Simulation summary

With r2SCAN+rVV10, we obtain for BAsO3 [P21/c] a vibrational free energy at 50 K of 98 meV per atom, a vibrational free energy at 100 K of 96 meV per atom, a vibrational free energy at 200 K of 88 meV per atom, a vibrational free energy at 298 K of 73 meV per atom and a vibrational free energy at 1000 K of -150 meV per atom.
With r²SCAN, we obtain for langasite-type Ga2Ba3Ge4O14 a vibrational free energy at 50 K of 67 meV per atom, a vibrational free energy at 100 K of 65 meV per atom, a vibrational free energy at 200 K of 55 meV per atom, a vibrational free energy at 298 K of 37 meV per atom, a vibrational free energy at 600 K of -54 meV per atom and a vibrational free energy at 1000 K of -229 meV per atom.
Calculations on antiperovskite AuK3O with r2SCAN+rVV10 yield a vibrational free energy at 50 K of 20 meV per atom, a vibrational free energy at 100 K of 12 meV per atom, a vibrational free energy at 200 K of -20 meV per atom, a vibrational free energy at 298 K of -63 meV per atom, a vibrational free energy at 600 K of -237 meV per atom and a vibrational free energy at 1000 K of -528 meV per atom.
Calculations on TmSeO3F [P21/c] with r²SCAN yield a vibrational free energy at 50 K of 62 meV per atom, a vibrational free energy at 100 K of 60 meV per atom, a vibrational free energy at 200 K of 49 meV per atom, a vibrational free energy at 298 K of 30 meV per atom, a vibrational free energy at 600 K of -65 meV per atom and a vibrational free energy at 1000 K of -247 meV per atom.
Calculations on CsC4O3SF9 [P21] with r2SCAN+rVV10 yield a vibrational free energy at 50 K of 98 meV per atom, a vibrational free energy at 100 K of 94 meV per atom, a vibrational free energy at 200 K of 81 meV per atom, a vibrational free energy at 298 K of 62 meV per atom, a vibrational free energy at 600 K of -27 meV per atom and a vibrational free energy at 1000 K of -194 meV per atom.
With r2SCAN+rVV10, we obtain for orthorhombic SiS2 a vibrational free energy at 50 K of 56 meV per atom, a vibrational free energy at 100 K of 53 meV per atom, a vibrational free energy at 200 K of 39 meV per atom, a vibrational free energy at 298 K of 16 meV per atom, a vibrational free energy at 600 K of -89 meV per atom and a vibrational free energy at 1000 K of -286 meV per atom.
Calculations on Sm2OS2 [P21/c] with r²SCAN yield a vibrational free energy at 50 K of 41 meV per atom, a vibrational free energy at 100 K of 38 meV per atom, a vibrational free energy at 200 K of 22 meV per atom, a vibrational free energy at 298 K of -3 meV per atom, a vibrational free energy at 600 K of -122 meV per atom and a vibrational free energy at 1000 K of -338 meV per atom.
With r²SCAN, we obtain for Sc3N2 [P-3m1] a vibrational free energy at 50 K of 64 meV per atom, a vibrational free energy at 100 K of 63 meV per atom, a vibrational free energy at 200 K of 56 meV per atom, a vibrational free energy at 298 K of 42 meV per atom, a vibrational free energy at 600 K of -38 meV per atom and a vibrational free energy at 1000 K of -200 meV per atom.
Calculations on BaCaH2P2O8 [P21/c] with r²SCAN yield a vibrational free energy at 50 K of 114 meV per atom, a vibrational free energy at 100 K of 112 meV per atom, a vibrational free energy at 200 K of 104 meV per atom, a vibrational free energy at 298 K of 89 meV per atom, a vibrational free energy at 600 K of 15 meV per atom and a vibrational free energy at 1000 K of -131 meV per atom.
With r²SCAN, we obtain for Sr3NF3 [Pm-3m] a vibrational free energy at 50 K of 36 meV per atom, a vibrational free energy at 100 K of 33 meV per atom, a vibrational free energy at 200 K of 16 meV per atom, a vibrational free energy at 298 K of -11 meV per atom, a vibrational free energy at 600 K of -136 meV per atom and a vibrational free energy at 1000 K of -361 meV per atom.
With r²SCAN, we obtain for SrSiN2 [P21/c] a vibrational free energy at 50 K of 82 meV per atom, a vibrational free energy at 100 K of 80 meV per atom, a vibrational free energy at 200 K of 71 meV per atom, a vibrational free energy at 298 K of 55 meV per atom, a vibrational free energy at 600 K of -25 meV per atom and a vibrational free energy at 1000 K of -185 meV per atom.
With r²SCAN, we obtain for LaCu3O4 [Pm-3n] a vibrational free energy at 50 K of 48 meV per atom, a vibrational free energy at 100 K of 46 meV per atom, a vibrational free energy at 200 K of 34 meV per atom, a vibrational free energy at 298 K of 13 meV per atom, a vibrational free energy at 600 K of -92 meV per atom and a vibrational free energy at 1000 K of -289 meV per atom.
Calculations on Cs2HPO4·2H2O [P21/c] with r²SCAN yield a vibrational free energy at 50 K of 155 meV per atom, a vibrational free energy at 100 K of 151 meV per atom, a vibrational free energy at 200 K of 139 meV per atom, a vibrational free energy at 298 K of 121 meV per atom, a vibrational free energy at 600 K of 38 meV per atom and a vibrational free energy at 1000 K of -116 meV per atom.
Calculations on WAlScO6 [P-31c] with r²SCAN yield a vibrational free energy at 50 K of 77 meV per atom, a vibrational free energy at 100 K of 76 meV per atom, a vibrational free energy at 200 K of 70 meV per atom, a vibrational free energy at 298 K of 57 meV per atom, a vibrational free energy at 600 K of -17 meV per atom and a vibrational free energy at 1000 K of -168 meV per atom.
Calculations on K2OHBr [P21/m] with r²SCAN yield a vibrational free energy at 50 K of 79 meV per atom, a vibrational free energy at 100 K of 74 meV per atom, a vibrational free energy at 200 K of 54 meV per atom, a vibrational free energy at 298 K of 24 meV per atom, a vibrational free energy at 600 K of -107 meV per atom and a vibrational free energy at 1000 K of -336 meV per atom.
Calculations on AgHf2(PO4)3 [R-3c] with r²SCAN yield a vibrational free energy at 50 K of 86 meV per atom, a vibrational free energy at 100 K of 84 meV per atom, a vibrational free energy at 200 K of 72 meV per atom, a vibrational free energy at 298 K of 55 meV per atom, a vibrational free energy at 600 K of -32 meV per atom and a vibrational free energy at 1000 K of -199 meV per atom.